Task: estimate the PBEsol result for BaMgRh₂N₂ (P4/mmm, no. 123) (remark: without LO-TO splitting).
Answer: top optical phonon 839 cm-1

Task: estimate the PBEsol result for Hf₃PbO (Cmcm, no. 63) ((010) in-plane biaxial strain of -1%).
Answer: volume 18 Å³/atom

Q: What does r2SCAN give for NaCl-type tin arsenide?
A: The plasma frequency is 8.83 eV, the rms Fermi velocity is 15.2 ×10⁵ m/s and the resistivity times mean free path is 9.62 ×10⁻¹⁶ Ω m².

Task: estimate the r2SCAN result for Sc₄AsS₃ (1 0 1) (I4/mmm, no. 139) (ScS-terminated, with ScS and ScAs beneath).
Answer: work function 2.6 eV

Task: estimate the r2SCAN+rVV10 result for C₅H₄BrClCuN (P2₁/c, no. 14).
Answer: elastic constant (C46) 1.3 GPa

Task: estimate the r2SCAN+rVV10 result for Ca₃Ni (Cmcm, no. 63).
Answer: volume 30 Å³/atom

Task: estimate the PBEsol result for RbIrS₂ (P3̄m1, no. 164) (lattice fixed to that of KIrS₂) (remark: without LO-TO splitting).
Answer: top optical phonon 358 cm-1

Task: estimate the r2SCAN result for Fe₈Ni (I4/mmm, no. 139).
Answer: electrons per atom (filled shells, Fe 3d) 6.8, band centre from the Fermi level (filled shells, Fe 3d) -2.49 eV, electrons per atom (filled shells, Ni 3d) 8.7 and band centre from the Fermi level (filled shells, Ni 3d) -3.03 eV

Task: estimate the r2SCAN result for ordered Mg₀.₅Zn₀.₅Se (1 1 0) (I4̄2d, no. 122).
Answer: surface ionization energy 6.2 eV

Task: estimate the HSE06 + SOC result for electrons in AgIn₅Se₄S₄ (P4̄2m, no. 111).
Answer: highest power factor over relaxation time (300 K) 1.7 ×10¹⁰ W/(m K² s), highest power factor over relaxation time (600 K) 4.6 ×10¹⁰ W/(m K² s) and highest power factor over relaxation time (900 K) 8.2 ×10¹⁰ W/(m K² s)

Q: What does r2SCAN give for Pr₂MgGe₂ (P4/mbm, no. 127)?
A: The bulk modulus is 69 GPa.

Q: What does r2SCAN give for BaYZn₄ (P6/mmm, no. 191)?
A: The electrons per atom (filled shells, Ba 5p) is 6.0, the band centre from the Fermi level (filled shells, Ba 5p) is -14.07 eV, the electrons per atom (filled shells, Y 4d) is 3.0, the band centre from the Fermi level (filled shells, Y 4d) is -1.89 eV, the electrons per atom (filled shells, Zn 3d) is 10 and the band centre from the Fermi level (filled shells, Zn 3d) is -7.15 eV.

Q: What does r2SCAN give for LaOTeS2 (P4/nmm)?
A: The absorption of a small sphere in water (400 to 700 nm) is 44 μm²/μm³ and the absorption of a small sphere in water (700 to 1350 nm) is 1.2 μm²/μm³.

Task: estimate the r2SCAN+rVV10 result for C₅H₉BCl₃CuNO₃ (Cc, no. 9).
Answer: calculated least direct gap 1.50 eV

Task: estimate the r2SCAN result for S_B in NpB₂C (R3̄m, no. 166) (1 in every 12 substituted) (remark: doubtful: it includes the strain energy of another functional's geometry).
Answer: substitution energy 1.7 eV

Task: estimate the HSE06 result for AgGaCr4Se8 (F-43m).
Answer: electronic permittivity 9.70, refractive index 3.12, birefringence 0.000, reflectance below the gap 0.264 and electronic polarisability 53.6 Å³ per formula unit

Q: What does r2SCAN+rVV10 give for Fm3̄m NbC(100)/P6₃/mmc La(0001)?
A: The work of separation is 2.60 J/m², the shortest distance across is 2.58 Å and the contact potential is 0.34 eV.

Task: estimate the HSE06 result for InGa₇O₁₂ (P1̄, no. 2).
Answer: electronic permittivity 3.62, refractive index 1.90, birefringence 0.044, reflectance below the gap 0.097 and electronic polarisability 24.3 Å³ per formula unit

Q: What does rVV10 give for ZrSn₂S₅Se (P3m1, no. 156) (lattice fixed to that of TiSn₂S₅Se)?
A: The lowest optical phonon at the zone centre (negative if imaginary) is 25.64 cm⁻¹.

Q: What does r2SCAN give for Ir₄PtIn₅ (P4/mmm, no. 123) (remark: metallic, and in good metals electrons carry most of the heat)?
A: The bulk over shear modulus is 2.89, the longitudinal sound speed is 4.30 km/s, the transverse sound speed is 2.09 km/s, the mean sound speed is 2.35 km/s, the Debye temperature is 273 K and the minimum lattice thermal conductivity is 0.72 W/(m K).

Task: estimate the r2SCAN+rVV10 result for the 193Ir Mössbauer spectrum of Sr₃IrSb₃ (C2/m, no. 12).
Answer: isomer shift against Ir metal (Ir) -0.21 mm/s

Q: What does r2SCAN give for Cr₄ZnGeN₂ (P6̄m2, no. 187)?
A: The net moment is 0.0 μB/atom.

Task: estimate the r2SCAN+rVV10 result for Pm3̄m Cu₃Au(111)/P3̄m1 La₂O₂Se(0001) (remark: this method failed a lab check: work of separation).
Answer: work of separation 0.98 J/m²

Task: estimate the r2SCAN result for Ba2IrAuGe (P4/nmm).
Answer: bulk modulus 36 GPa

Task: estimate the r2SCAN+rVV10 result for XeBr2 (Cmmm) (remark: without spin-orbit coupling).
Answer: calculated band gap 0.1 eV

Q: What does r2SCAN give for Na2Pt3Ga (R-3m)?
A: The wavelength (dip in reflectance) is 470 nm and the reflectance (dip in reflectance) is 51 %.

Task: estimate the r2SCAN+rVV10 result for Pnma Ni2Si(101) on R-3m RbLaSe2(0001).
Answer: shortest distance across 3.25 Å and interface dipole 2.44 eV

Task: estimate the HSE06 result for Sᵢ in sulvanite Cu₃VS₄.
Answer: transition level above valence band (+1/0) 0.09 eV, transition level below conduction band (+1/0) 1.95 eV, transition level above valence band (0/-1) 1.25 eV and transition level below conduction band (0/-1) 0.79 eV

Q: What does r2SCAN give for Sc₆Zr₂O (C2/m, no. 12)?
A: The resistivity times mean free path along worst axis is 55.8 ×10⁻¹⁶ Ω m².

Task: estimate the r2SCAN result for ThOS (P4/nmm) (at 600 K).
Answer: frequency below which heat is carried in 100 nm grains (50%) 91 cm-1 and frequency below which heat is carried in 100 nm grains (90%) 372 cm-1

Task: estimate the optB88-vdW result for the (010) surface of Ba3In2Bi4 (C2/m) (7.4 Å film) (remark: doubtful: it includes the strain energy of another functional's geometry).
Answer: surface energy 0.6 J/m2

Task: estimate the r2SCAN result for GdYbAg₂ (Fm3̄m, no. 225).
Answer: net moment 0.0 μB/atom